First-principles data

compound, symmetry, case, theory, remark, result, measured
tetragonal HfZrRhZn, P4mm, -, DFT-r2SCAN, -, ρλ along the worst axis 15.9 ×10⁻¹⁶ Ω m², -
cubic Cs6TeSO8F2, F-43m, -, DFT-HSE06, -, calculated lowest direct bandgap 4.161 eV, -
GeP7, P21/c, -, HSE06 + spin-orbit coupling, -, intrinsic thermopower at 600 K 138 μV/K; intrinsic thermopower at 900 K 130 μV/K, -
rhombohedral Sc4S, R-3m, -, DFT-r2SCAN, -, a 3.434 Å; c-axis lattice parameter 33.53 Å; ρ_calc 3.082 g cm⁻³; mean nearest-neighbour distance 2.855 Å; shortest Sc–neighbor distance in the first coordination shell 2.552 Å; distance from Sc to its farthest first-shell neighbor 3.434 Å, -
orthorhombic CaPdGe2, Cmcm, -, DFT-r2SCAN, -, elastic modulus c11 95.6 GPa; elastic modulus c12 64.1 GPa; elastic modulus c13 48.4 GPa; elastic modulus c22 145 GPa; elastic modulus c23 84.2 GPa; elastic modulus c33 117 GPa, -
tetragonal Sr4Bi2O, I4/mmm, -, r2SCAN+rVV10, -, volume 34.5 Å3/atom, -
tetragonal YMnPt6, P4/mmm, -, DFT-r2SCAN, -, real part of the dielectric function at 633 nm 5.5; absorptive part ε_2 of the complex permittivity for 633 nm light 25, -
monoclinic ordered Rb0.5K0.5BiO2(100), C2, 13.1 Å film, HISS+SOC, -, calculated lowest direct bandgap 3.411 eV, -
tetragonal SrCu2Si2(100), I4/mmm, 4.1 Å film, DFT-HSE06, -, calculated band gap 0.00 eV, -
tetragonal Mg5ZnO6, P4/mmm, at 3 GPa, DFT-r2SCAN, -, "mean phonon thermal conductivity κ_ph at a temperature of 300 K 26.51 W/(m K); basal-plane (⊥ c) lattice thermal conductivity at T = 300 K 30.64 W/(m K); lattice thermal conductivity κ_L along c at 300 K 18.25 W/(m K); isotopically pure lattice thermal conductivity κ_pure at 300 K, averaged over x, y and z 28.11 W/(m K)", -
Sr(0001) (P6_3/mmc)/Pd2Si(0001) (P-62m) interface, -, -, r2SCAN+rVV10, -, ideal work of separation 2.13 J m-2; shortest interatomic distance across the interface 2.89 Å; work function difference (Sr minus Pd2Si) -1.82 eV, -
hexagonal RbY2TlS4, P-6m2, -, DFT-PBEsol, -, E_f -1.71 eV per atom, -
TaV2Te6, C2/m, -, DFT-r2SCAN, "With all its spins parallel, the crystal lies 4.1 meV per spin above this order in r2SCAN+rVV10, which is far less than in the model. So its spins don't follow the model, and none of these values can be relied on", mean-field estimate of the ordering temperature 478 K; energy width of the spin-wave spectrum 198 meV, -
tetragonal Ba2Ag4InGe3, P-4m2, -, DFT-r2SCAN, -, mean Bader charge on barium atoms 1.28 e; mean Bader charge on silver atoms -0.39 e; mean Bader charge on indium atoms 0.19 e; mean Bader charge on germanium atoms -0.39 e, -
rhombohedral GdMn2, R-3m, -, DFT-r2SCAN, the magnetic order is undecided, net magnetic moment μ 1.58 μB per atom, GdMn2 (Fd-3m): saturation moment per atom = 0.933 μB
orthorhombic BaMn2Se3, Cmcm, -, r2SCAN+rVV10, -, energy above the hull (EAH) 26 meV/atom; cohesive energy E_c 4.29 eV per atom; ρ_calc 5.42 g cm⁻³, -